First-principles data

[r2SCAN, for the best-conducting or the mean polarisation] La2CCl (R-3m): photon energy for an interband contribution of 1 to the imaginary permittivity (light polarized along the best-conducting direction or polarization-averaged) = 0.40 eV